compound; symmetry; method; formation energy relative to the convex hull [meV atom⁻¹]; cohesive energy per atom [eV atom⁻¹]; electronic density of states at the Fermi level N(E_F) [per eV per atom]; γ_bare [mJ/(mol K²)]; crystal density [g/cc]; formation energy E_f calculated with spin–orbit coupling (SOC) [eV atom⁻¹]
Co2Rh2Pt; C2/m; r2SCAN meta-GGA; 54; 5.22; 0.93; 10.90; 13.06; -0.018